| formula | symmetry | method | remark | result |
|---|---|---|---|---|
| HfAg | P4/nmm, no. 129 | r2SCAN meta-GGA | - | total magnetic moment 0.00 μB/formula unit |
| InAlO3 | R3m, no. 160 | optB86b-vdW | - | total spin moment per formula unit 0.00 μB |
| La2Mn2CGa2 | C2/m, no. 12 | AM05 | another spin order may be lower | net moment per formula unit 2.92 μB |
| KMnOSe | P4/nmm | r²SCAN+rVV10 | not the ground state | net moment 4.00 μB/formula unit |
| Dy2NiSn6 | Fm-3m, no. 225 | r2SCAN meta-GGA | 4f moments left out | magnetic moment per formula unit 0.00 μB |
| NaCa6Ni3O12 | C2 | r²SCAN+U | - | net moment 1.00 μB/formula unit |
| PaPtSn | F-43m, no. 216 | r2SCAN meta-GGA | - | total magnetic moment per formula unit 1.00 μB |
| NiZrO3 | R-3 | TM | - | total spin moment per formula unit 0.00 μB |
| Mn5Fe2H13 | P-31c | r2SCAN meta-GGA | - | total magnetic moment 0.00 μB per formula unit |
| LiNiO2 | C2, no. 5 | r²SCAN+U | - | total spin moment 0.00 μB per formula unit |
| Li8Sb2Te | Immm, no. 71 | r2SCAN meta-GGA | - | total magnetic moment 0.00 μB/formula unit |
| Na6Ga19N18 | P3m1, no. 156 | r2SCAN meta-GGA | - | net magnetic moment 0.00 μB/formula unit |
| Na3TiOF5 | P21, no. 4 | r2SCAN meta-GGA | - | magnetic moment 0.00 μB per formula unit |
| SnB2O3F2 | P31m, no. 157 | r²SCAN+rVV10 | - | net moment 0.00 μB per formula unit |
| AlPaTiO6 | P312, no. 149 | r2SCAN meta-GGA | - | total spin moment 0.00 μB/formula unit |
| SrCu3Ge4O12 | Im-3, no. 204 | r2SCAN meta-GGA | - | net magnetic moment per formula unit 3.0 μB |
| PtAuIn4 | P4/mmm, no. 123 | r2SCAN meta-GGA | - | magnetic moment 0.00 μB per formula unit |
| AgAuCl4 | P21/c, no. 14 | rev-vdW-DF2 | - | total spin moment 0.00 μB/formula unit |
| TiZn | P4/mmm | DFT-LDA | - | net moment per formula unit 0.00 μB |
| GdYI6 | R3, no. 146 | r²SCAN+rVV10 | - | total spin moment per formula unit 7.00 μB |
| RbSnCl3 | R3c, no. 161 | r²SCAN+rVV10 | - | magnetic moment per formula unit 0.00 μB |
| Cs4As2O7 | Cm, no. 8 | GGA-PBE | - | total magnetic moment 0.00 μB per formula unit |
| IrCo2 | P-6m2 | GGA-PBEsol | not the ground state | magnetic moment per formula unit 3.20 μB |
| BaAgMn2F7 | Imma | r2SCAN meta-GGA | - | magnetic moment 0.00 μB/formula unit |
| Co3Si | P63/mmc, no. 194 | GGA-PBE | - | net magnetic moment 0.00 μB per formula unit |
| BaReO3N | P21/c, no. 14 | HSE06 hybrid DFT | - | magnetic moment 0.00 μB per formula unit |
| Cs2SiSb2 | C2/c, no. 15 | r²SCAN+rVV10 | - | total spin moment 0.00 μB/formula unit |
| Cr2TiN2 | C2/m, no. 12 | r2SCAN meta-GGA | - | net moment 0.00 μB/formula unit |
| V2FePt6 | P-62m, no. 189 | mBEEF | not the ground state; doubtful | total spin moment 2.45 μB per formula unit |
| TiV3Mn4 | C2/m | MS-B86bl | - | total magnetic moment per formula unit 0.37 μB |
| Co2MnIn | Fm-3m, no. 225 | r2SCAN meta-GGA | other calculations of this phase find no net moment | net moment 5.89 μB per formula unit |
| AgNi(HF2)F4 | P-1, no. 2 | r²SCAN+U | - | total magnetic moment per formula unit 0.00 μB |